Simulation summary

Crystal & Space group & Functional & Remark & Result \\
\hline
Ag$_{3}$Cu$_{3}$Sn$_{2}$ & Pmm2, orthorhombic & LDA & - & conventional cell volume (Z = 1) 126.4 Å³ \\
Ca$_{4}$Ir & I4$_{1}$/amd, tetragonal & r2SCAN & - & conventional cell volume 671.8 Å³; number of formula units Z 4 \\
LaYSeS & R3m, rhombohedral & r2SCAN & - & conventional cell volume (hexagonal axes) 296.3 Å³; number of formula units Z 3 \\
Cd$_{2}$TeS & Cm, monoclinic & Stillinger-Weber (force field) & - & conventional cell volume 465.9 Å³; number of formula units Z 4 \\
Sc$_{5}$GeSeS$_{4}$ & C2/m, monoclinic & PBEsol & - & conventional cell volume (Z = 2) 428.8 Å³ \\
Mg$_{3}$Y$_{2}$Cu$_{2}$ & Cmmm, orthorhombic & HSE06 & doubtful: it relaxed to a cell whose proportions differ from the given one's by over 8% & conventional cell volume 314.7 Å³; number of formula units Z 2 \\
TiO$_{2}$ (titania) & Pnma, orthorhombic & PBEsol & - & conventional cell volume (12 atoms) 198.0 Å³; volume per atom 16.50 Å³ \\
matlockite-type BaFI & P4/nmm & optB88-vdW & - & conventional cell volume (6 atoms) 178.0 Å³ \\
CsCl-type MgAu & - & PBE & - & conventional cell volume 36.02 Å³; number of formula units Z 1; volume per atom 18.01 Å³ \\
NbW$_{2}$HfSe$_{8}$ & Pmm2, orthorhombic & GFN1-xTB (tight binding) & doubtful: it relaxed to a cell whose proportions differ from the given one's by over 8% & conventional cell volume (Z = 1) 239.3 Å³ \\
Cu$_{2}$ZnCl$_{4}$ & I$\bar{4}$2m, tetragonal & GFN1-xTB (tight binding) & - & conventional cell volume (14 atoms) 329.5 Å³ \\
Li$_{2}$MgHg & P4/mmm, tetragonal & r2SCAN & - & conventional cell volume 74.35 Å³; number of formula units Z 1 \\
Ba3AgBi4O12 & I4/mmm & r2SCAN & - & conventional cell volume 633.2 Å³; number of formula units Z 2 \\
Ta$_{2}$WSi$_{6}$ & C222, orthorhombic & r2SCAN & - & conventional cell volume 252.7 Å³; number of formula units Z 2 \\
Ag$_{2}$HgS$_{2}$ & C2/m, monoclinic & r²SCAN+D4 & - & conventional cell volume (Z = 2) 230.8 Å³ \\
Cd2Hg2SeS3 & Cm & PBEsol & - & conventional cell volume 416.3 Å³; number of atoms in the cell 16 \\